Simulation summary

crystal  symmetry  theory  result  observed
B1 Pd1 Pt1  Fdd2  r²SCAN  density 13.60 g/cm³; cohesive energy 5.62 eV/atom; states at Fermi level 0.28 per eV per atom  -
Cs1 O2 Pd1  Cmcm  r²SCAN  density 4.68 g/cm³; energy above competing phases 25 meV/atom; cohesive energy 3.58 eV/atom; states at Fermi level 0.17 per eV per atom  -
A15 Zr3Sn  -  r²SCAN  density 7.28 g/cm³; energy above competing phases 24 meV/atom; cohesive energy 5.48 eV/atom; states at Fermi level 1.00 per eV per atom  -
Ti2CN  P-6m2  PBEsol  density 4.468 g/cm³; mean distance to the nearest neighbour 2.033 Å; lattice constant a 3.522 Å; lattice constant c 4.212 Å; mean distance from the Ti site to its 4 nearest neighbours 2.052 Å  -
CsCl-type MnHg  -  PBE  density 11.78 g/cm³; cohesive energy 1.73 eV/atom; states at Fermi level 0.58 per eV per atom  -
Be2 Ge2 Sc1 Ti1  P63/mmc  r²SCAN  density 4.92 g/cm³; energy above competing phases 30 meV/atom; cohesive energy 4.55 eV/atom; states at Fermi level 0.39 per eV per atom  -
Ge7 Li4 O16  P2/m  r²SCAN  density 4.89 g/cm³; cohesive energy 4.82 eV/atom  -
WCoP  Pnma  r²SCAN  density 12.68 g/cm³; energy above competing phases 7 meV/atom; cohesive energy 5.73 eV/atom; states at Fermi level 0.37 per eV per atom  -
EuNbF6  P-1  r²SCAN  density 5.69 g/cm³; energy above competing phases 72 meV/atom; cohesive energy 5.31 eV/atom  -
Cr1 Li2 O3  C2/m  r²SCAN+U  density 3.77 g/cm³; energy above competing phases 18 meV/atom  -
CaCo3Cu2As3  Cmcm  r²SCAN+rVV10  density 7.05 g/cm³; energy above competing phases 129 meV/atom; cohesive energy 4.14 eV/atom; states at Fermi level 0.32 per eV per atom  -
Ag1 Hg1 Se3 Tl1  Cm  r²SCAN+rVV10  density 7.20 g/cm³; energy above competing phases 34 meV/atom; cohesive energy 2.61 eV/atom; states at Fermi level 0.02 per eV per atom  -
Cu2 Ni1 S8 Sn3  R-3m  r²SCAN  density 4.83 g/cm³; energy above competing phases -33 meV/atom; cohesive energy 3.78 eV/atom  Cu2 Ni1 S8 Sn3 (cubic, Fd-3m): density = 4.85 g/cm³ (calculated from X-ray cell)
Be12 Sc1  I4/mmm  PBE  density 2.17 g/cm³; cohesive energy 3.88 eV/atom; states at Fermi level 0.20 per eV per atom  -
Cd1 K2 Sn1  P63/mmc  r²SCAN  density 3.58 g/cm³; cohesive energy 1.77 eV/atom; states at Fermi level 0.019 per eV per atom  -
ZnTi(BO3)2  R-3  r²SCAN+rVV10  density 4.25 g/cm³; energy above competing phases 32 meV/atom; cohesive energy 6.29 eV/atom  -
Mg1 O4  I41/a  r²SCAN  density 1.55 g/cm³; energy above competing phases 425 meV/atom; cohesive energy 3.40 eV/atom  -
Sc3Ir  Pnma  r²SCAN  density 6.35 g/cm³; energy above competing phases 36 meV/atom; cohesive energy 5.47 eV/atom; states at Fermi level 0.59 per eV per atom  -
Cl3 Ni1 Tl1  P63/mmc  r²SCAN+U+rVV10  density 5.28 g/cm³; energy above competing phases -13 meV/atom  -
I1 Ta1 Te1  R3m  r²SCAN  density 8.35 g/cm³; energy above competing phases 119 meV/atom; cohesive energy 4.20 eV/atom  -
F2 La2 Ni1 O3  Cccm  r²SCAN  density 6.64 g/cm³; energy above competing phases 108 meV/atom; cohesive energy 6.15 eV/atom  -
Cr4 Ga1 Se8  Imm2  PBE  density 5.30 g/cm³; cohesive energy 3.62 eV/atom; states at Fermi level 0.52 per eV per atom  -
Na1 P1 Sn1  P63mc  vdW-DF3-opt2  density 3.77 g/cm³; energy above competing phases -39 meV/atom  -
Al2 As1 O6 Rb1  P-31m  r²SCAN+rVV10  density 3.69 g/cm³; energy above competing phases 73 meV/atom; cohesive energy 5.34 eV/atom  -
Li2MoReAl2  P4/nmm  r²SCAN  density 5.93 g/cm³; energy above competing phases 32 meV/atom; cohesive energy 4.12 eV/atom; states at Fermi level 0.40 per eV per atom  -
Cs2FeGaS4  C2  r²SCAN+rVV10  density 3.62 g/cm³; cohesive energy 3.86 eV/atom  -
Cl1 Sc1 Te1  Pmmn  r²SCAN+rVV10  density 4.03 g/cm³; energy above competing phases 42 meV/atom; cohesive energy 4.55 eV/atom  -
B1 Ir1 Lu1 Ni1  P3212  r²SCAN  density 12.97 g/cm³; energy above competing phases 3 meV/atom; cohesive energy 6.30 eV/atom; states at Fermi level 0.40 per eV per atom  -
Fe1 Se1 Te1  P213  r²SCAN  density 6.54 g/cm³; energy above competing phases 134 meV/atom; cohesive energy 3.29 eV/atom  -
Ca1 H1 Pb1 Tl5  P4/nmm  r²SCAN+rVV10  density 10.06 g/cm³; energy above competing phases 30 meV/atom; cohesive energy 2.63 eV/atom; states at Fermi level 0.29 per eV per atom  -
Ni1 Sc1 Si2 Zr1  C2/m  r²SCAN  density 5.22 g/cm³; energy above competing phases -2 meV/atom; cohesive energy 5.68 eV/atom; states at Fermi level 0.43 per eV per atom  -
Mn1 O3 Te1  R3c  r²SCAN+rVV10  density 5.57 g/cm³; energy above competing phases 235 meV/atom; cohesive energy 4.25 eV/atom  -